wurtzite GaN [P63mc], Fe substituting for Ga; r2SCAN with HSE06 band edges; transition level above valence band (+2/+1): 0.15 eV; transition level below conduction band (+2/+1): 3.05 eV; transition level above valence band (+1/0): 0.53 eV; transition level below conduction band (+1/0): 2.67 eV; transition level above valence band (0/-1): 3.03 eV; transition level below conduction band (0/-1): 0.16 eV; vs experiment: GaN (P63mc): defect level below the conduction band = 0.58 eV (for Fe, acceptor, Ga site, trap E3, DLTS activation energy); GaN (wurtzite, P63mc): defect level below the conduction band = 0.7 eV (for Fe, deep acceptor)
Mg2CrRh5B2 [P4/mbm]; r²SCAN; electrons per atom (filled shells, Cr 3d): 4.8; band centre from the Fermi level (filled shells, Cr 3d): -2.01 eV; electrons per atom (filled shells, Rh 4d): 8.4; band centre from the Fermi level (filled shells, Rh 4d): -2.92 eV; electrons per atom (filled shells, B 2p): 2.5; band centre from the Fermi level (filled shells, B 2p): -4.67 eV
Mg8SiSn3, slab model of the (111) surface, about 12 Å thick; r²SCAN; calculated smallest direct gap: 0.588 eV
C6H6IKO4S [P21/c]; r2SCAN+rVV10; bulk modulus: 13 GPa
ZrNbNi2Si4 [P4mm]; PET-OMat-S (machine-learned potential); energy of formation: -0.62 eV/atom
MnP3O9 [Cc]; r2SCAN+U; energy above hull: 23 meV/atom; density: 2.68 g/cm³
Ta2W [P-3m1]; r²SCAN; absorption of a small sphere in water (400 to 700 nm): 13 μm²/μm³; absorption of a small sphere in water (700 to 1350 nm): 5.7 μm²/μm³
M-YTaO4 [C2/c]; r²SCAN; strongest Raman line: 820 cm-1; strongest Raman line percent of area: 27; strongest Raman line efficiency: 230 ×10⁻⁹ per cm per sr; total Raman efficiency: 840 ×10⁻⁹ per cm per sr; mean electronic permittivity: 4.29
PbLu2S4 [Pnma]; r²SCAN; mean Bader basin volume (Pb): 23.7 Å³; mean Bader basin volume (Lu): 13.8 Å³; mean Bader basin volume (S): 28.4 Å³
Sr2PdZn3Sn4 [P-4m2]; r²SCAN; field gradient Vzz (Sr): -1.58 ×10²¹ V/m²; field gradient's asymmetry (Sr): 0.53; quadrupole coupling size (Sr): 11.7 MHz; highest NQR line (Sr): 1.90 MHz; field gradient Vzz (Pd): -0.89 ×10²¹ V/m²; field gradient's asymmetry (Pd): 0.00
PtSnP [P21/c]; r²SCAN; absorption of a small sphere in water (400 to 700 nm): 6.8 μm²/μm³; absorption of a small sphere in water (700 to 1350 nm): 2.4 μm²/μm³
BaHfN2 [P4/nmm]; r²SCAN; energy of formation: -1.57 eV/atom
Ni(111) on KBr(001) (rock salt structure); r2SCAN+rVV10 with HSE06 band edges; electron barrier: 2.13 eV
YNb2Ru3 [P4/mmm], (110) surface, 6.7 Å film; r2SCAN+SOC; density of states within about 0.2 eV of the Fermi level: 0.841 states/eV per atom
K2ScSi4O10F [I4/m]; r2SCAN shifted to the HSE06 gap; refractive index at long wavelengths: 1.55; electronic permittivity: 2.40; refractive index at 589 nm: 1.56; birefringence at long wavelengths: 0.021; birefringence at 589 nm: 0.023; Abbe number: 70
CaFePdAs2 [I-4m2]; r²SCAN; nearest neighbours (Fe–As): 2.47 Å; nearest neighbours (Pd–As): 2.47 Å; nearest neighbours (Ca–As): 3.24 Å
YSe2 [P21/c]; HSE06+SOC; undoped conductivity over relaxation time (third, 300 K): 3.2e-05 ×10¹⁸ per Ω m s; undoped conductivity over relaxation time (third, 600 K): 0.014 ×10¹⁸ per Ω m s; undoped conductivity over relaxation time (third, 900 K): 0.12 ×10¹⁸ per Ω m s
Ca5Sn3F [I4/mcm]; r²SCAN; calculated band gap with spin-orbit coupling: 0.00 eV
W2Be17 [R-3m]; r²SCAN; states at Fermi level with spin-orbit coupling: 0.27 per eV per atom; cohesive energy with spin-orbit coupling: 4.30 eV/atom
Cd6STe5 [C222]; r²SCAN; lattice constant a: 6.449 Å; lattice constant b: 19.29 Å; lattice constant c: 6.446 Å
Fe2Ni2Ga [R-3m]; r²SCAN; interband ε2 (3 eV): 10; interband ε2 (5 eV): 6.4
monolayer BiOI on TaN(100); r2SCAN+rVV10; spacing: 3.057 Å; work function of the contact: 3.177 eV; change of vacuum level on adding the sheet: 0.799 eV
Pb4La2O11 [P21/c]; r²SCAN; energy of formation: -1.78 eV/atom
Pb2P2O7 [P-1]; r²SCAN; electron density of states mass: 1.0 m_e; effective density of conduction states at 300 K: 2.7e+19 per cm³; distance to the next conduction band: 0.11 eV; hole mass: 10 m_e; hole density of states mass: 10 m_e; effective density of valence states at 300 K: 8.3e+20 per cm³